Calculated properties

C10H11N3O4 (space group P-1); r2SCAN+rVV10; V/N 8.8 Å³/atom
Y2BiO2 (space group I4/mmm), dilute Mo solute; r2SCAN (remark: it replaces Bi; with a chemical potential of -0.93 eV for the replaced atom); enthalpy of solution from the pure element 2.78 eV